{"formula": "GaInN2", "sg": "No. 115", "xc": "PBEsol+D3(BJ)", "volume of the conventional unit cell [Å³]": 53.25, "number of formula units Z": 1, "volume per atom [Å³]": 13.31}
{"formula": "Ge2SiSn", "sg": "No. 115", "xc": "r2SCAN", "volume of the conventional unit cell [Å³]": 98.97, "number of formula units Z": 1}
{"formula": "MoNTa", "sg": "No. 129", "xc": "PET-MAD-S 1.6 (machine-learned potential)", "volume of the conventional unit cell [Å³]": 74.30, "number of formula units Z": 2, "volume per atom [Å³]": 12.38}
{"formula": "Ir (iridium)", "xc": "PBE", "volume of the conventional unit cell [Å³]": 57.74, "number of atoms in the cell": 4, "volume per atom [Å³]": 14.43}
{"formula": "cubic silicon hexaboride", "xc": "LDA", "volume of the conventional unit cell (7 atoms) [Å³]": 68.26, "volume per atom [Å³]": 9.752}
{"formula": "Hf4Ir7Si6", "sg": "No. 229", "xc": "r2SCAN", "volume of the conventional unit cell (34 atoms) [Å³]": 518.2}
{"formula": "HfLa2NiO6", "sg": "No. 148", "xc": "HSE06", "remark": "not the ground state", "volume of the conventional unit cell (hexagonal axes) [Å³]": 388.7, "number of formula units Z": 3}
{"formula": "CdIn2La3Mg3Sc3", "sg": "No. 44", "xc": "PBEsol", "volume of the conventional unit cell (24 atoms) [Å³]": 615.8}
{"formula": "GeP8Sn3Sr8", "sg": "No. 1", "xc": "PET-OMat-S (machine-learned potential)", "volume of the conventional unit cell [Å³]": 558.8, "number of formula units Z": 1}
{"formula": "AgPtTa3W3", "sg": "No. 47", "xc": "r2SCAN", "volume of the conventional unit cell [Å³]": 132.8, "number of atoms in the cell": 8}
{"formula": "MgSnV2O8", "sg": "Amm2", "xc": "PBE", "volume of the conventional unit cell (24 atoms) [Å³]": 300.7, "volume per atom [Å³]": 12.53}
{"formula": "IrNiSi2", "sg": "No. 31", "xc": "PBEsol", "volume of the conventional unit cell [Å³]": 105.0, "number of formula units Z": 2, "volume per atom [Å³]": 13.12}